{"compound": "C24H22Cu2I2N4", "space_group": "P-1", "method": "r2SCAN+rVV10", "field gradient Vzz (Cu) [×10²¹ V/m²]": 11.3, "field gradient's asymmetry (Cu)": 0.71, "quadrupole coupling size (Cu) [MHz]": 60.3, "highest NQR line (Cu) [MHz]": 32.6, "field gradient Vzz (I) [×10²¹ V/m²]": 35.5, "field gradient's asymmetry (I)": 0.03}
{"compound": "Y2AlCrO6", "space_group": "P21/c", "method": "r2SCAN+U", "field gradient Vzz (Y) [×10²¹ V/m²]": -7.10, "field gradient's asymmetry (Y)": 0.02, "field gradient Vzz (Al) [×10²¹ V/m²]": 0.42, "field gradient's asymmetry (Al)": 0.75, "quadrupole coupling size (Al) [MHz]": 1.48, "highest NQR line (Al) [MHz]": 0.409}
{"compound": "BiSnMgLa", "space_group": "Pmmm, No. 47", "method": "r2SCAN+rVV10", "field gradient Vzz (La) [×10²¹ V/m²]": 3.97, "field gradient's asymmetry (La)": 0.81, "quadrupole coupling size (La) [MHz]": 19.8, "highest NQR line (La) [MHz]": 3.94, "field gradient Vzz (Mg) [×10²¹ V/m²]": -0.71, "field gradient's asymmetry (Mg)": 0.79}
{"compound": "GaZn2RhSc4", "space_group": "R-3m, No. 166", "method": "r2SCAN meta-GGA", "field gradient Vzz (Ga) [×10²¹ V/m²]": -1.67, "field gradient's asymmetry (Ga)": 0.00, "quadrupole coupling size (Ga) [MHz]": 6.92, "highest NQR line (Ga) [MHz]": 3.46}
{"compound": "Pt6Ca2SiB", "space_group": "R-3m, No. 166", "method": "r2SCAN meta-GGA", "field gradient Vzz (B) [×10²¹ V/m²]": -0.10, "field gradient's asymmetry (B)": 0.00, "quadrupole coupling size (B) [MHz]": 0.097, "highest NQR line (B) [MHz]": 0.049}
{"compound": "GaAg2Mg", "space_group": "P4/mmm, No. 123", "method": "r2SCAN meta-GGA", "field gradient Vzz (Mg) [×10²¹ V/m²]": -0.35, "field gradient's asymmetry (Mg)": 0.00, "quadrupole coupling size (Mg) [MHz]": 1.70, "highest NQR line (Mg) [MHz]": 0.509, "field gradient Vzz (Ag) [×10²¹ V/m²]": 2.46, "field gradient's asymmetry (Ag)": 0.62}
{"compound": "Al2Rh", "space_group": "Fd-3m, No. 227", "method": "r2SCAN meta-GGA", "field gradient Vzz (Rh) [×10²¹ V/m²]": -1.94, "field gradient's asymmetry (Rh)": 0.00}
{"compound": "Ca2CuO2F2", "space_group": "I4/mmm", "method": "r2SCAN+U", "field gradient Vzz (Ca) [×10²¹ V/m²]": -0.52, "field gradient's asymmetry (Ca)": 0.00, "quadrupole coupling size (Ca) [MHz]": 0.517, "highest NQR line (Ca) [MHz]": 0.111, "field gradient Vzz (Cu) [×10²¹ V/m²]": -2.91, "field gradient's asymmetry (Cu)": 0.00}